DFT results

Task: estimate the r²SCAN result for Sr5Ru2N7 [P-1].
Answer: enthalpy of formation -0.64 eV per atom

Task: estimate the GGA-PBEsol result for Ge5Si3C6 [#8].
Answer: enthalpy of formation 0.43 eV per atom

Task: estimate the r2SCAN+rVV10 result for bilayer HfTe2.
Answer: normal traction–separation stiffness 52.5 GPa/nm, shear stiffness 19.5 GPa/nm and vertical gap between the layers' outermost atomic centres 3.29 Å

Task: estimate the r2SCAN+rVV10 result for a (10-110)-oriented surface of PtBa2 [#166] (Ba termination above Pt).
Answer: electron work function 2.37 eV